Within r2SCAN+U, MnGe(SO4)3 (R3c) is found to have a highest spin moment in any atom-centred sphere of 4.27 μB, a mean spin splitting ⟨ΔE_s⟩ of the filled bands (topmost 1 eV) of 0.003 eV, an average spin splitting in the lowest 1 eV of unoccupied states of 0.00 eV and a total energy of the lowest non-AM ordering minus that of the lowest AM ordering of 0.4 meV per magnetic atom.

intermetallic MnCoPt2 (P4/mmm, no. 123) was studied in DFT-r2SCAN, where its interband part of Im ε(ω) at a photon energy of 3 eV equals 17 and its interband part of Im ε(ω) at a photon energy of 5 eV equals 6.4.

a ScP contact to SiGe(110) was studied in r2SCAN with HSE06 band edges (remark: this method failed its lab check), where its electron injection barrier equals 0.63 eV and its hole injection barrier equals 0.41 eV.

Within phonons at Γ and the response to a field (r2SCAN), CuAl3As2Se2 (P-4m2, no. 115) is found to have a static dielectric constant used in AMSET of 9.6 and an effective POP energy of 43 meV.

A N-on-S substitution in ordered Mg0.2Zn0.8S (P3m1, no. 156) (site 1a at 0 0 0.13, in the growth that favours it most) was studied in r2SCAN with HSE06 band edges (remark: further charges may be stable), where its formation energy at the VBM for charge state +1 equals 3.26 eV, its formation energy at the VBM for charge state 0 equals 2.79 eV and its formation energy at the VBM for charge state -1 equals 3.35 eV.

ordered Sc0.25Ga0.5Al0.25N (Amm2, no. 38) (+0.75% uniaxial strain along [100]) was studied in DFT-r2SCAN, where its unit-cell edge length a equals 3.254 Å, its length of lattice vector b equals 6.529 Å, its length of lattice vector c equals 9.030 Å, its density equals 4.630 g/cm³, its mean NN distance equals 1.937 Å and its shortest Sc–neighbor distance in the first coordination shell equals 2.030 Å.

Within DFT-r2SCAN, intermetallic Mg2Au4InSn (R-3m, no. 166) is found to have an ε′(633 nm) of -30 and a dielectric loss factor ε″ at 633 nm wavelength of 23.

Within DFT-HSE06, KFe(SO4)F (C2/c) is found to have a calculated smallest direct gap of 4.12 eV.

Within r2SCAN+rVV10, the tetragonal AlGaAs2(001) [zincblende (100)]/cubic BeTe(100) interface, coincidence cell 2 (remark: not checked against measurements) is found to have a barrier height for holes going from AlGaAs2 to BeTe of -0.40 eV and a barrier height for electrons going from BeTe to AlGaAs2 of -1.06 eV.

Within r2SCAN+U, CaMnSnO4 (calcium manganese tin oxide) (Pmc21, no. 26) is found to have a calculated smallest direct gap of 1.44 eV and a calculated band-gap energy (incl. SOC) of 1.44 eV.

ilmenite magnesium metatitanate was studied in rVV10, where its shear modulus (isotropic average) equals 85.5 GPa, its polycrystalline elastic modulus E equals 219 GPa, its effective isotropic Poisson ratio equals 0.278, its elastic constant C11 equals 315 GPa, its elastic constant C12 equals 132 GPa and its elastic constant C13 equals 85.4 GPa.

AgCrTiS4 (Cm) was studied in DFT-r2SCAN, where its Ag 4d orbital occupancy per atom equals 9.8, its occupied Ag 4d band center relative to the valence band maximum equals -3.43 eV, its Cr 3d orbital occupancy per atom equals 4.7, its occupied Cr 3d band center relative to the valence band maximum equals -2.28 eV, its Ti 3d orbital occupancy per atom equals 2.6 and its occupied Ti 3d band center relative to the valence band maximum equals -3.17 eV.

Within r2SCAN with HSE06 band edges, interstitial N in SrTiN2 (strontium titanium nitride) (P4/nmm, no. 129) is found to have an ε(+/0) − E_v of 0.82 eV and an E_c − ε(+/0) of 1.14 eV.

Within DFT-r2SCAN, Mg2Ni3In3 (P63/mcm) is found to have a bare Drude plasma energy of 3.93 eV, a smallest eigenvalue of the unscreened plasma frequency tensor of 3.83 eV, a lowest plasmon energy of 12.78 eV, a −Re(ε)/Im(ε) at a wavelength of 633 nm of 0.45, a solar absorptance α_s (opaque) of 36 % and a daylight transmittance of a 10 nm film of 24 %.

SrCuP (strontium copper phosphide) (P63/mmc, no. 194) was studied in DFT-r2SCAN, where its reflectance at 450 nm equals 43 %, its reflectance at 550 nm equals 46 %, its reflectance at 633 nm equals 42 % and its reflectance at 650 nm equals 41 %.

Co3O2(TeO3) (P1, no. 1) was studied in r2SCAN+U+rVV10, where its total magnetic moment per atom equals 0.09 Bohr magnetons per atom.

intermetallic LaAuGa (P63/mmc, no. 194) was studied in DFT-PBEsol, where its E_form equals -0.78 eV per atom.

Within DFT-r2SCAN, NaCuSc2Se4 (sodium copper scandium selenide) (Cmcm, no. 63) is found to have an E_hull of 23 meV per atom, an E_coh of 4.44 eV per atom and a density of 4.72 g/cm³.

NaInSnSe4 (sodium indium tin selenide) (I-4, no. 82) was studied in r2SCAN+rVV10, where its E_form equals -0.72 eV per atom.

SrCa2V2O8 (strontium calcium vanadium oxide) (R-3, no. 148) was studied in DFT-r2SCAN, where its ratio of bulk modulus to shear modulus equals 2.31, its longitudinal sound velocity equals 6.33 km/s, its v_t equals 3.32 km/s, its mean acoustic wave velocity equals 3.71 km/s, its Debye temperature equals 469 K and its minimum lattice thermal conductivity equals 1.3 W m⁻¹ K⁻¹.

C12H10Cl2N2O4Pd (P-1, no. 2) was studied in r2SCAN+rVV10, where its C44 equals 49.5 GPa, its C55 equals 10.6 GPa, its C66 equals 9.0 GPa, its C14 equals -1.6 GPa, its C15 equals -2.0 GPa and its C16 equals 1.0 GPa.

Within DFT-PBEsol, La2O2(O2) (C2/m) is found to have a V/N of 15.7 Å³/atom.

Within r2SCAN+rVV10, SrAgScTe2Se (Cmcm) is found to have a mean Bader atomic volume of silver of 20.4 Å3, a mean Bader atomic volume of strontium of 19.9 Å3, a mean Bader atomic volume of scandium of 12.0 Å3, a mean Bader atomic volume of tellurium of 39.6 Å3 and a mean Bader atomic volume of selenium of 30.1 Å3.

CaLaMnTiO6 (Pc, no. 7) was studied in r2SCAN+U shifted to the HSE06 gap, where its long-wavelength limit of the optical refractive index n_∞ equals 2.23, its electronic dielectric constant equals 4.96, its 589 nm refractive index equals 2.37, its optical anisotropy Δn in the long-wavelength limit equals 0.057, its birefringence at 589 nm equals 0.113 and its direct absorption onset at α = 1 μm⁻¹ equals 2.38 eV.

Within DFT-r2SCAN, P substituting for O (site 1 of 5) in ScAlTiO5 (Cmc21) (1 in 30) is found to have a net spin magnetization integrated over the cell of 1 μB and a maximum local spin moment of 0.554 μB.

A Ge-on-P substitution in ZnSnP14 (zinc tin phosphide) (Pnma, no. 62) (site 8d at 0.02 0.58 0.85, in the growth that favours it most) was studied in r2SCAN with HSE06 band edges (remark: further charges may be stable), where its formation energy ΔE_f with the Fermi level at the center of the bandgap equals 0.69 eV.

YSc5Se6 (yttrium scandium selenide) (C2/m, no. 12) was studied in DFT-r2SCAN, where its daylight transmittance of a 10 nm film equals 78 %, its spectral extent of optical hyperbolicity equals 0.00 eV and its average interband contribution to Im(ε) in the 800–2500 nm range equals 4.7.

Within PBE0, MgTa2O6 (P42/mnm) is found to have an ε_s of 30.6. In experiments on MgTa2O6 (P42/mnm), the static permittivity is 30.3 (ceramic, at microwave frequency).

Within DFT-r2SCAN, intermetallic BaMgPdSn2 (P4/nmm, no. 129) is found to have an ε′(633 nm) of 0.85 and a dielectric loss factor ε″ at 633 nm wavelength of 11.

Au3Ge (Pm-3m) was studied in PET-OMat-S (machine-learned potential), where its relative energy vs. the Pmmn polymorph equals 51.68 meV per atom.

La5RuIn2 (Pbam) was studied in DFT-r2SCAN, where its absolute value of the nuclear quadrupole coupling constant of indium equals 97.0 MHz and its maximum indium nuclear quadrupole resonance (NQR) frequency equals 15.6 MHz.

Tl2ZnGeTe4 (I-42m, no. 121) was studied in r2SCAN+rVV10, where its E_form equals -0.33 eV per atom.